Calculated properties

Compound; Space group; Case; Method; Remark; Electron effective mass [m0]
trigonal Li₂HfBr₆; P3̄1m, #162; -; rVV10; -; 2.13
monoclinic SnGeS₂Se₂; P2₁/m, #11; two-dimensional (2D) nanosheet, 1-layer; r2SCAN+rVV10; doubtful; 0.36
triclinic Cu₅O₂(AsO₄)₂; P1̄, #2; -; r2SCAN; -; 3.20
NaPbVO4; P21/m; -; r2SCAN+rVV10; -; 2.30
AgBC4N4; P-43m; +1.6% uniaxial strain along [001], other dimensions held; r2SCAN; -; 2.53
KH4Cl5; I41/a; -; r2SCAN; -; 0.51
tetragonal MgNi₂O₄; I4₁/amd, #141; -; r2SCAN+U; -; 1.30
Li2S·5H2O; Cmcm; -; r2SCAN+rVV10; -; 0.47
monoclinic Rb₃Sm₂AcTe₆; C2/m, #12; -; r2SCAN+rVV10; -; 0.51
cubic BaSrMgMoO₆; F4̄3m, #216; -; PBEsol; -; 1.02
BaSiN2O8; C2/m; -; mBJ; -; 0.77
AuBS2; C2/c; -; r2SCAN+rVV10; -; 1.40
tetragonal BeNa₂F₄; I4̄2m, #121; -; r2SCAN+D3(BJ); -; 0.62
CdScGaSe2Te2; C2; -; LDA; -; 0.64
monoclinic Na₄SnSi₂Se₆; C2, #5; -; r2SCAN; -; 0.64
trigonal YInTe₂; P3m1, #156; -; r2SCAN+rVV10; -; 1.10
Cs2LiGaF6; P-3m1; -; r2SCAN; -; 0.52
cubic Zn₆HfO₈; Fm3̄m, #225; -; optPBE-vdW; -; 0.20
triclinic C₇H₁₃CoN₁₂; P1̄, #2; -; r2SCAN+rVV10; -; 27.00
tetragonal Ti₂RuNiBi₂; I4̄2d, #122; (001)-plane biaxial strain: +1.6%; HSE06; -; 0.76
monoclinic InVSe₃; P2₁/m, #11; -; r2SCAN; -; 0.53
hexagonal Na₆SnS₄; P6₃mc, #186; -; PBEsol; -; 0.43
monoclinic YAlCl₆; C2, #5; (001)-plane biaxial strain: +1%; r2SCAN+D3(BJ); doubtful; 1.35
Na3Sc2SbS6; C2/m; -; r2SCAN; -; 1.40